Calculated properties

Within r2SCAN+rVV10, VTa2Te6 in C2/m, No. 12 is found to have an E_above_hull of 27 meV/atom, a cohesive energy per atom of 4.51 eV per atom, a DOS at the Fermi level of 0.21 per eV per atom, a γ_bare of 4.41 mJ/(mol K²), a theoretical density of 7.89 g/cm³ and a formation energy with SOC of -0.440 eV per atom.